First-principles data

compound  space group  functional  result
orthorhombic ZnBe₄S₂Se₃  Imm2, #44  rVV10  cell volume V 350.6 Å³; number of atoms in the cell 20
tetragonal MgNa₂SiSe₄  I4̄2m, #121  DFT (r2SCAN)  cell volume V 436.5 Å³; number of formula units Z 2
hexagonal HfBC  P6̄m2, #187  DFT (r2SCAN)  cell volume V (3 atoms) 28.07 Å³; volume per atom 9.358 Å³
triclinic Hg₃Cd₈CrTe₁₂  P1, #1  r²SCANh  cell volume V 833.0 Å³; number of atoms in the cell 24
orthorhombic Mo₂PtCu  Pmm2, #25  DFT-PBEsol  cell volume V 56.83 Å³; number of formula units Z 1
Hf2In5  P4/mbm  r²SCAN+SOC  cell volume V 324.4 Å³; number of formula units Z 2
monoclinic Mg₂SnGeO₆  C2/m, #12  DFT-PBEsol  cell volume V 200.9 Å³; number of atoms in the cell 20
ScInCl4Br2  C2  HSE06+D3  cell volume V (16 atoms) 464.3 Å³; volume per atom 29.02 Å³